r²SCAN gives B2Ce3N4 (Immm) a volume of the conventional unit cell (Z = 2) of 233.1 Å³.

LDA gives paraguanajuatite (Bi2Se3) a volume of the conventional unit cell (hexagonal axes) of 408.7 Å³ and a number of atoms in the cell of 15.

PBEsol gives Fr2H6Hf (P-3m1) a volume of the conventional unit cell of 173.1 Å³, a number of formula units Z of 1 and a volume per atom of 19.23 Å³.

r²SCAN+rVV10 gives Cd3MgS4 (P-43m) a volume of the conventional unit cell of 195.0 Å³ and a number of formula units Z of 1.

PBEsol predicts that Si2Th3 (P4/mbm) has a volume of the conventional unit cell of 247.1 Å³ and a number of atoms in the cell of 10.

r²SCAN+D3(BJ) gives Ga2SiSe (I-42d) a volume of the conventional unit cell (Z = 4) of 365.1 Å³.

r²SCAN gives ScLuO3 (R-3c) a volume of the conventional unit cell (hexagonal axes) of 399.3 Å³ and a number of atoms in the cell of 30.

r²SCAN gives BaZnSi (P-6m2) a volume of the conventional unit cell (3 atoms) of 80.19 Å³.

r²SCAN gives MoS4Ta (Pbcm) a volume of the conventional unit cell of 470.4 Å³ and a number of formula units Z of 4.

r²SCAN gives AgCO3Rb (Ibca) a volume of the conventional unit cell (Z = 8) of 751.7 Å³ and a volume per atom of 15.66 Å³.

r²SCAN+rVV10 predicts that GeIrTe4 (P2/m) has a volume of the conventional unit cell (6 atoms) of 152.9 Å³.

PW91 predicts that GeHfO4 (Cmmm) has a volume of the conventional unit cell (12 atoms) of 135.8 Å³.